{"compound": "CsKAg2F6", "space_group": "I422, No. 97", "method": "SevenNet-l3i5 (machine-learned potential)", "remark": "doubtful", "G_VRH [GPa]": 16.04, "aggregate Young's modulus Y (VRH) [GPa]": 43.64, "max. Γ phonon freq. (computed cell) [1/cm]": 366.2, "Hill-averaged Poisson ratio": 0.360, "longitudinal acoustic velocity (polycrystalline average) [km s⁻¹]": 3.937, "polycrystalline shear wave velocity [km s⁻¹]": 1.840}